DFT results

At the r²SCAN+rVV10 level, Rb3Na2Cl3F2 (space group I4/mmm) shows a theoretical E<sub>g</sub> of 5.42 eV. According to r²SCAN+rVV10, a film of P2<sub>1</sub>/c La<sub>2</sub>Si<sub>2</sub>O<sub>7</sub> (011) on Pnma LaScO<sub>3</sub> (100) has an ideal work of separation of 1.14 J/m^2, a minimum atom–atom distance between film and substrate of 2.25 angstrom and an interface dipole (ID) of -0.74 eV. At the DFT (r2SCAN) level, SrZnO2 (space group Pnma) shows a Zn 3d electron count per atom (filled states) of 9.9, a Zn 3d-band center vs. VBM (occupied states) of -4.87 eV, an O 2p electron count per atom (filled states) of 5.4 and an O 2p-band center vs. VBM (occupied states) of -1.92 eV. At the DFT (r2SCAN) level, Pd<sub>3</sub>AuBi<sub>2</sub>Sb<sub>6</sub> (space group R-3) shows a net spin moment of 0.00 μB/atom. According to DFT (r2SCAN), BaSr3Mg8 (space group P3m1) has a Ba 5d contribution to N(E<sub>F</sub>) in states per eV per Ba atom of 1.25 and a Sr 4d contribution to N(E<sub>F</sub>) in states per eV per Sr atom of 1.02. According to DFT (r2SCAN), Sc<sub>6</sub>Ge<sub>2</sub>AsS<sub>3</sub> (space group C2/m) has a V<sub>zz</sub>(Ge) of -1.09 ×10²¹ V/m², an EFG asymmetry (Ge) of 0.50, an absolute value of the nuclear quadrupole coupling constant of germanium of 5.19 MHz, a highest Ge NQR frequency of 0.847 MHz, a V<sub>zz</sub>(As) of 0.66 ×10²¹ V/m² and an EFG asymmetry (As) of 0.62. At the DFT (r2SCAN) level, ordered Ba<sub>0.6</sub>Ca<sub>0.4</sub>O (space group P-3m1) shows an average volume per atom of 17.7 Å^3/atom. According to DFT (r2SCAN), a Zr<sub>3</sub>Ga<sub>2</sub>/c-BN (001) Schottky contact has an interfacial energy per unit area (γ<sub>int</sub>) of 3.19 J/m^2. At the DFT (r2SCAN) level, Sr<sub>2</sub>Rh<sub>12</sub>Si<sub>7</sub> (space group P-6) shows a Rh 4d electron count per atom (filled states) of 8.4, a barycentre of the filled part of the Rh 4d band referenced to the Fermi energy of -2.84 eV, a Si 3p electron count per atom (filled states) of 2.7 and a barycentre of the filled part of the Si 3p band referenced to the Fermi energy of -4.04 eV. At the DFT (r2SCAN) level, MnAgAuAl (space group F-43m) shows a Mn 3d contribution to N(E<sub>F</sub>) in states per eV per Mn atom of 0.49, an Ag 4d contribution to N(E<sub>F</sub>) in states per eV per Ag atom of 0.059, an Au 5d contribution to N(E<sub>F</sub>) in states per eV per Au atom of 0.083 and an Al 3p contribution to N(E<sub>F</sub>) in states per eV per Al atom of 0.40. According to DFT (PBEsol), ordered AlAs<sub>0.25</sub>P<sub>0.75</sub> (space group P3m1) has a theoretical direct band gap of 1.935 eV. At the G0W0+BSE level, Cs<sub>3</sub>RhH<sub>6</sub> (space group Fm-3m) shows a real part of the complex refractive index at 589 nm with excitonic effects of 1.980. At the r²SCAN+rVV10 with HSE06 band edges level, P on N's site in C6H5Cu2N5 (space group P21/c) (site 4e at 0.36 0.67 0.88, in equilibrium with the phases into which the crystal would decompose) shows a defect formation energy of the 0 charge state for E<sub>F</sub> at the valence band edge of 1.94 eV. According to r²SCAN+rVV10, ordered MgBe<sub>3</sub>Te<sub>1.5</sub>Se<sub>2.5</sub> (space group Pm) has a ΔE vs. competing phases of 58 meV per atom. At the DFT (r2SCAN) level, In3Sn4Bi (space group Pmn21) shows a Sn 5p electron count per atom (filled states) of 2.4, a barycentre of the filled part of the Sn 5p band referenced to the Fermi energy of -2.89 eV, a Bi 6s electron count per atom (filled states) of 1.8, a barycentre of the filled part of the Bi 6s band referenced to the Fermi energy of -10.79 eV, a Bi 6p electron count per atom (filled states) of 3.1 and a barycentre of the filled part of the Bi 6p band referenced to the Fermi energy of -2.81 eV. At the DFT (PBEsol) level, Cu<sub>2</sub>Cr<sub>3</sub>SbS<sub>8</sub> (space group R-3m) shows a ΔE<sub>f</sub> of -0.58 eV atom⁻¹. According to HSE06 + SOC, n-type conduction in Ca<sub>2</sub>Ta<sub>2</sub>O<sub>7</sub> (space group C2/m) has a Seebeck coefficient (1e+18 cm⁻³ doping, 600 K) of -784 μV/K, a Seebeck coefficient (1e+19 cm⁻³ doping, 600 K) of -586 μV/K, a Seebeck coefficient (1e+20 cm⁻³ doping, 600 K) of -387 μV/K and a Seebeck coefficient (1e+21 cm⁻³ doping, 600 K) of -184 μV/K. According to HSE12, MnSi<sub>4</sub> (space group I4/mmm) (remark: doubtful) has an average volume per atom of 14.8 Å^3/atom. At the DFT (r2SCAN) level, ZrNbRu<sub>2</sub>Si<sub>2</sub> (space group Pm) shows a mean Zr Bader volume of 12.8 Å³, a mean Nb Bader volume of 13.9 Å³, a mean Ru Bader volume of 17.8 Å³ and a mean Si Bader volume of 14.7 Å³. According to r²SCAN + SOC, hole carriers in Li<sub>5</sub>TaO<sub>5</sub> (space group C2/c) has a Seebeck coefficient (1e+18 cm⁻³ doping, 900 K) of 859 μV/K, a Seebeck coefficient (1e+19 cm⁻³ doping, 900 K) of 661 μV/K, a Seebeck coefficient (1e+20 cm⁻³ doping, 900 K) of 462 μV/K and a Seebeck coefficient (1e+21 cm⁻³ doping, 900 K) of 264 μV/K. At the r²SCAN+U shifted to the HSE06 gap level, MnSnO<sub>3</sub> (space group C2/c) shows a refractive index at 589 nm at 11° to the c axis of 1.96, a n<sub>b</sub>(589 nm) of 1.96 and a refractive index n at 17° from [100] (λ = 589 nm) of 1.99. At the hybrid DFT (HSE06) level, RbNaI2 (space group R-3m) shows a theoretical E<sub>g</sub> of 4.74 eV. At the DFT (r2SCAN) level, Rb<sub>3</sub>In(OH)<sub>6</sub> (space group R-3c) shows an electron effective mass of 0.47 m_0. At the r²SCAN+U level, CsCr<sub>3</sub>O<sub>8</sub> (space group P-3) (remark: the magnetic order is undecided) shows a net spin moment of 0.25 μB/atom.